Computed values

Q: What does r²SCAN, harmonic, at constant volume give for ordered HgSn₀.₅Si₀.₅P₂ (I4̄)?
A: The molar heat capacity at constant volume at 298 K (harmonic, r²SCAN) is 88.4 J/(mol K).

Q: What does r²SCAN, harmonic, at constant volume give for the Ba-Zn-Al compound Ba₃ZnAl₄ (P6₃mc)?
A: The molar heat capacity at constant volume at 298 K (harmonic, r²SCAN) is 189.6 J/(mol K).

Q: What does r²SCAN+rVV10, harmonic, at constant volume give for ordered OsTe₀.₇₅Se₁.₂₅ (R3) (element: Te)?
A: The molar heat capacity at constant volume at 298 K (harmonic, r²SCAN) is 69.9 J/(mol K).

Task: estimate the r²SCAN, harmonic, at constant volume result for ScCo₃SiC (P6/mmm).
Answer: molar heat capacity at constant volume at 298 K (harmonic, r²SCAN) 123.0 J/(mol K)